Computed values

MgP4 in P21/c, no. 14, H_i, optimal growth conditions for forming the defect
functional: r²SCAN with HSE06 band edges
remark: further charges may be stable
defect formation energy with EF halfway between the VBM and CBM: 1.29 eV